Compound  Space group  Theory  Unit cell volume (Z = 1) [Å³]
Cu4Pt2Co  P1  MACE-MPA-0 (machine-learned potential)  91.37